Task: estimate the DFT (r2SCAN) result for Ca2ZnF6 (P2_1/c, monoclinic).
Answer: average volume of calcium atoms by Bader partitioning 11.8 Å3, average volume of zinc atoms by Bader partitioning 8.3 Å3 and average volume of fluorine atoms by Bader partitioning 15.2 Å3

Q: What does hybrid DFT (HSE06) give for Li2TlSb (Fm-3m, cubic)?
A: The computed lowest direct bandgap is 0.51 eV, the computed SOC-corrected band gap is 0.14 eV and the computed lowest direct bandgap including spin-orbit interaction is 0.14 eV.

Q: What does r²SCAN shifted to the HSE06 gap + spin-orbit coupling give for BiSnF5 (Cm)?
A: The index of refraction at 10° to the a-axis for a wavelength of 589 nm is 1.87, the n(589 nm) nearly ⊥ ab is 1.91 and the refractive index along the b axis at 589 nm is 1.94.

Q: What does DFT (r2SCAN) give for PdZn on α-Ga2O3(11-20)?
A: The interface energy E_int is 1.36 J/m2.

Task: estimate the DFT (r2SCAN) result for BaIr2O5 (C2/m, monoclinic) (remark: the magnetic order is undecided).
Answer: largest atom-resolved magnetic moment 0.53 μ_B, magnetisation μ0M 0.02 T, unsigned degree of spin polarisation at EF 1 % and energy of the lowest non-ferromagnetic order relative to the ferromagnetic state -8 meV per magnetic atom

Task: estimate the r²SCAN+rVV10 result for YAgCdCl6 (P-31c).
Answer: electron effective mass mn* (density of states) 0.44 m_e, CB effective density of states at 300 K 7.2e+18 cm⁻³, CB1–CB2 separation 0.46 eV, mh* 2.7 m_e, hole DOS mass mdh 9.6 m_e and 300 K effective density of valence-band states NV 7.5e+20 cm⁻³

Q: What does PET-MAD-S 1.6+D3(BJ) (machine-learned potential) give for ordered Cd0.2Zn0.8S0.8Te0.2 (R3m, rhombohedral)?
A: The bulk modulus K is 66 GPa.

Task: estimate the DFT (r2SCAN) result for Mn2IrPt9 (P4/mmm, tetragonal).
Answer: Fermi-level density of states 0.94 per eV per atom

Task: estimate the DFT (r2SCAN) result for monoclinic Cu2SiS3 (Cc) (+1.2% uniaxial strain along [001]).
Answer: lowest optical-branch frequency at the BZ center (negative for an imaginary mode) 71.20 cm-1, mean high-frequency relative permittivity 7.974 and long-wavelength index of refraction (isotropic average) 2.824

Q: What does DFT (r2SCAN) give for Ba2CuO2F2 (I4/mmm, tetragonal)?
A: The band gap pressure coefficient is 4.6 meV/GPa, the computed hydrostatic deformation potential of the gap (dE_g/dlnV) is -0.40 eV, the computed rate of change of the minimum vertical gap with the natural logarithm of volume is -0.58 eV, the d ln μ/d ln V of the magnetic moment μ is 0.14 and the hydrostatic bulk modulus is 87.4 GPa.

Q: What does DFT (r2SCAN) give for RuTa2O7F (Cmmm)?
A: The maximum sphere-projected spin moment is 1.32 μ_B.

Task: estimate the DFT (r2SCAN) result for AgScTe2O8 (Cmmm, orthorhombic) (at 600 K).
Answer: upper cut-off frequency enclosing 50% of the integrated spectral thermal conductivity κ(ω) for 100 nm grains 84 cm-1 and upper cut-off frequency enclosing 90% of the integrated spectral thermal conductivity κ(ω) for 100 nm grains 263 cm-1

Task: estimate the r²SCAN + spin-orbit coupling result for Sr3BiN (P6_3/mmc, hexagonal).
Answer: VB spin splitting 0.00 meV, valence-band spin-splitting strength αv 0.00 eV Å, conduction-electron spin splitting 0.00 meV and spin-splitting parameter α of the conduction band 0.00 eV Å

Task: estimate the DFT (r2SCAN) result for Y3Si5 (Fdd2, orthorhombic).
Answer: temperature coefficient of resistivity at 300 K 0.39 % per K, electrical resistivity at 77 K 9.0 μΩ-cm, electrical resistivity ρ at 300 K of a 8 nm wire oriented along the most favourable of the three axes 69 μΩ-cm, current-weighted MFP at 300 K 4.0 nm, transport relaxation time τtr (Drude model, 300 K) 9.8 fs and electronic heat conductivity λe at 300 K by the Wiedemann–Franz–Lorenz law 9.6 W m⁻¹ K⁻¹

Task: estimate the DFT (r2SCAN) result for Cs2CeGe3O9 (P6_3/m, hexagonal).
Answer: convex hull distance ΔE_hull 0.0 meV/atom, E_coh per atom 5.13 eV per atom and calculated density 4.69 g/cc

Task: estimate the DFT (r2SCAN) result for Y4Mg3In (R-3m, rhombohedral).
Answer: energy below which phonons contribute half of the electrical resistivity at 77 K 11 meV

Q: What does DFT (r2SCAN) give for La12InGa5 (Immm, orthorhombic)?
A: The EFG Vzz (In) is 4.54 ×10²¹ V/m², the asymmetry parameter of the electric field gradient at In is 0.24, the magnitude of the In quadrupole coupling constant is 84.8 MHz and the max. NQR freq. (In) is 14.1 MHz.

Q: What does PET-OMat-S (machine-learned potential) give for Ti4SiC2As (P-6m2, hexagonal)?
A: The lowest optical-branch frequency at the BZ center (negative for an imaginary mode) is 119.7 cm-1.

Task: estimate the r²SCAN+rVV10 result for BaTe3 (P-42_1m, tetragonal).
Answer: bulk modulus K 29 GPa

Task: estimate the hybrid DFT (HSE06) result for the (101) surface of MgCdSn2P4 (I-4) (ending in half a plane of P over Cd, P and Sn, from the bulk band edges).
Answer: surface EA 3.55 eV

Task: estimate the r²SCAN+rVV10 result for Na5AgI6 (C2/m, monoclinic).
Answer: cell volume per atom 31.8 Å3/atom

Q: What does r²SCAN+rVV10 give for P4/mbm KAlF4(102) on P42/mnm SnO2(101), fit 2?
A: The interfacial work of separation is 0.927 J/m2, the shortest interatomic distance across the interface is 1.92 Å and the interface dipole (ID) is -1.05 eV.

Q: What does DFT (r2SCAN) give for ordered Mg0.5Hg0.5O (R-3m, rhombohedral)?
A: The frequency of the most intense Raman mode is 682 cm-1, the area percentage of the strongest Raman peak is 95, the Raman efficiency (strongest line) is 2800 ×10⁻⁹ per cm per sr, the total Raman scattering efficiency is 3000 ×10⁻⁹ per cm per sr and the ⟨ε∞⟩ is 4.84.

Task: estimate the DFT (r2SCAN) result for La5Pd5Ag2 (C2/m, monoclinic).
Answer: minimum palladium–silver bond distance d_min 2.74 Å, smallest palladium–palladium separation d_min 2.76 Å and minimum lanthanum–palladium bond distance d_min 2.97 Å